H7Hf2Yb (space group I4mm, tetragonal)
functional: r2SCAN
reflectance at a wavelength of 450 nm: 39 %
reflectance at a wavelength of 550 nm: 42 %
reflectance at a wavelength of 633 nm: 44 %
reflectance at a wavelength of 650 nm: 45 %

AsSi2Zr5 (space group I4/mcm, tetragonal)
functional: r2SCAN
reflectance at a wavelength of 450 nm: 46 %
reflectance at a wavelength of 550 nm: 46 %
reflectance at a wavelength of 633 nm: 47 %
reflectance at a wavelength of 650 nm: 48 %

MnNi4Ga3 (space group R-3m)
functional: r2SCAN
reflectance at a wavelength of 450 nm: 44 %
reflectance at a wavelength of 550 nm: 44 %
reflectance at a wavelength of 633 nm: 47 %
reflectance at a wavelength of 650 nm: 48 %

Cr2GaW (space group P4/mmm, tetragonal)
functional: r2SCAN
reflectance at a wavelength of 450 nm: 53 %
reflectance at a wavelength of 550 nm: 56 %
reflectance at a wavelength of 633 nm: 53 %
reflectance at a wavelength of 650 nm: 52 %

La2Pd3Ga4Sn (space group P-4m2)
functional: r2SCAN
reflectance at a wavelength of 450 nm: 51 %
reflectance at a wavelength of 550 nm: 54 %
reflectance at a wavelength of 633 nm: 56 %
reflectance at a wavelength of 650 nm: 57 %

Ru3V2Zr (space group P4/mmm, tetragonal)
functional: r2SCAN
reflectance at a wavelength of 450 nm: 66 %
reflectance at a wavelength of 550 nm: 63 %
reflectance at a wavelength of 633 nm: 62 %
reflectance at a wavelength of 650 nm: 61 %

HfPdAl (space group Pnma)
functional: r2SCAN
reflectance at a wavelength of 450 nm: 48 %
reflectance at a wavelength of 550 nm: 49 %
reflectance at a wavelength of 633 nm: 56 %
reflectance at a wavelength of 650 nm: 57 %

PrPdGa (space group Pnma)
functional: r2SCAN
reflectance at a wavelength of 450 nm: 42 %
reflectance at a wavelength of 550 nm: 49 %
reflectance at a wavelength of 633 nm: 59 %
reflectance at a wavelength of 650 nm: 59 %

Be26LaU (space group F432, cubic)
functional: r2SCAN
reflectance at a wavelength of 450 nm: 47 %
reflectance at a wavelength of 550 nm: 45 %
reflectance at a wavelength of 633 nm: 48 %
reflectance at a wavelength of 650 nm: 48 %

AuCuV2 (space group P4mm, tetragonal)
functional: r2SCAN
reflectance at a wavelength of 450 nm: 59 %
reflectance at a wavelength of 550 nm: 59 %
reflectance at a wavelength of 633 nm: 60 %
reflectance at a wavelength of 650 nm: 60 %

Ca2Pd4SbAs3 (space group P-4m2)
functional: r2SCAN
reflectance at a wavelength of 450 nm: 25 %
reflectance at a wavelength of 550 nm: 52 %
reflectance at a wavelength of 633 nm: 63 %
reflectance at a wavelength of 650 nm: 65 %

NiPdS4 (space group C2/c, monoclinic)
functional: r2SCAN+rVV10
reflectance at a wavelength of 450 nm: 35 %
reflectance at a wavelength of 550 nm: 30 %
reflectance at a wavelength of 633 nm: 32 %
reflectance at a wavelength of 650 nm: 33 %

Ca4Pd5Zr (space group P4/mmm, tetragonal)
functional: r2SCAN
reflectance at a wavelength of 450 nm: 45 %
reflectance at a wavelength of 550 nm: 62 %
reflectance at a wavelength of 633 nm: 70 %
reflectance at a wavelength of 650 nm: 71 %

Au6Cu6Sc (space group Immm, orthorhombic)
functional: r2SCAN
reflectance at a wavelength of 450 nm: 59 %
reflectance at a wavelength of 550 nm: 57 %
reflectance at a wavelength of 633 nm: 64 %
reflectance at a wavelength of 650 nm: 65 %

InRh3Y2 (space group P-3m1, trigonal)
functional: r2SCAN
reflectance at a wavelength of 450 nm: 40 %
reflectance at a wavelength of 550 nm: 43 %
reflectance at a wavelength of 633 nm: 54 %
reflectance at a wavelength of 650 nm: 55 %

GeNbTi2 (space group P4/mmm, tetragonal)
functional: r2SCAN
reflectance at a wavelength of 450 nm: 55 %
reflectance at a wavelength of 550 nm: 58 %
reflectance at a wavelength of 633 nm: 58 %
reflectance at a wavelength of 650 nm: 59 %

Sc4RuGa3 (space group P4/mmm)
functional: r2SCAN
reflectance at a wavelength of 450 nm: 56 %
reflectance at a wavelength of 550 nm: 55 %
reflectance at a wavelength of 633 nm: 58 %
reflectance at a wavelength of 650 nm: 58 %

Mg3Pd2Pt2 (space group C2/m, monoclinic)
functional: r2SCAN
reflectance at a wavelength of 450 nm: 51 %
reflectance at a wavelength of 550 nm: 56 %
reflectance at a wavelength of 633 nm: 60 %
reflectance at a wavelength of 650 nm: 61 %

Cu4Hf3Sn2 (space group P-62m, hexagonal)
functional: r2SCAN
reflectance at a wavelength of 450 nm: 50 %
reflectance at a wavelength of 550 nm: 52 %
reflectance at a wavelength of 633 nm: 54 %
reflectance at a wavelength of 650 nm: 54 %

ScMgPt2 (space group Fm-3m)
functional: r2SCAN
reflectance at a wavelength of 450 nm: 35 %
reflectance at a wavelength of 550 nm: 63 %
reflectance at a wavelength of 633 nm: 80 %
reflectance at a wavelength of 650 nm: 82 %

CaAg2In5 (space group Immm)
functional: r2SCAN
reflectance at a wavelength of 450 nm: 72 %
reflectance at a wavelength of 550 nm: 75 %
reflectance at a wavelength of 633 nm: 77 %
reflectance at a wavelength of 650 nm: 77 %

Hf3NiSn2Zr3 (space group P-62m, hexagonal)
functional: r2SCAN
reflectance at a wavelength of 450 nm: 43 %
reflectance at a wavelength of 550 nm: 49 %
reflectance at a wavelength of 633 nm: 52 %
reflectance at a wavelength of 650 nm: 52 %

Ga9Ni2Sc3 (space group Immm, orthorhombic)
functional: r2SCAN
reflectance at a wavelength of 450 nm: 54 %
reflectance at a wavelength of 550 nm: 56 %
reflectance at a wavelength of 633 nm: 57 %
reflectance at a wavelength of 650 nm: 56 %

Ba2RhZn (space group R3m)
functional: r2SCAN+rVV10
reflectance at a wavelength of 450 nm: 49 %
reflectance at a wavelength of 550 nm: 44 %
reflectance at a wavelength of 633 nm: 44 %
reflectance at a wavelength of 650 nm: 44 %

L12 Al3Y (space group Pm-3m, cubic)
functional: r2SCAN
reflectance at a wavelength of 450 nm: 66 %
reflectance at a wavelength of 550 nm: 62 %
reflectance at a wavelength of 633 nm: 60 %
reflectance at a wavelength of 650 nm: 60 %

Si4Ti3 (space group Cmcm, orthorhombic)
functional: r2SCAN
reflectance at a wavelength of 450 nm: 48 %
reflectance at a wavelength of 550 nm: 51 %
reflectance at a wavelength of 633 nm: 54 %
reflectance at a wavelength of 650 nm: 54 %

Ni2PdTa (space group I4/mmm, tetragonal)
functional: r2SCAN
reflectance at a wavelength of 450 nm: 57 %
reflectance at a wavelength of 550 nm: 55 %
reflectance at a wavelength of 633 nm: 55 %
reflectance at a wavelength of 650 nm: 55 %

NiRhRu (space group Imm2, orthorhombic)
functional: r2SCAN
reflectance at a wavelength of 450 nm: 75 %
reflectance at a wavelength of 550 nm: 78 %
reflectance at a wavelength of 633 nm: 79 %
reflectance at a wavelength of 650 nm: 79 %

Mg5PPd6 (space group Cmmm, orthorhombic)
functional: r2SCAN
reflectance at a wavelength of 450 nm: 45 %
reflectance at a wavelength of 550 nm: 52 %
reflectance at a wavelength of 633 nm: 60 %
reflectance at a wavelength of 650 nm: 62 %

PtInSb (space group F-43m)
functional: r2SCAN
reflectance at a wavelength of 450 nm: 57 %
reflectance at a wavelength of 550 nm: 49 %
reflectance at a wavelength of 633 nm: 43 %
reflectance at a wavelength of 650 nm: 42 %

B7CrHo3 (space group Cmcm, orthorhombic)
functional: r2SCAN
reflectance at a wavelength of 450 nm: 40 %
reflectance at a wavelength of 550 nm: 43 %
reflectance at a wavelength of 633 nm: 42 %
reflectance at a wavelength of 650 nm: 43 %

AuScSi (space group Pnma, orthorhombic)
functional: r2SCAN
reflectance at a wavelength of 450 nm: 50 %
reflectance at a wavelength of 550 nm: 51 %
reflectance at a wavelength of 633 nm: 54 %
reflectance at a wavelength of 650 nm: 54 %